DFT results

Rb3VF6 (space group R-3m, #166) by r²SCAN+U (remark: the magnetic order is undecided) -> largest atomic moment 1.54 μB, magnetisation 0.12 T, lead of parallel spins over the best other order 0.0 meV per magnetic atom